Calculated properties

Task: estimate the r²SCAN result for Zr5Sn3B (10-10) (P6_3/mcm, no. 193) (outermost layer Sn, subsurface Zr).
Answer: outer atoms move out from slab middle (Sn) 0.03 Å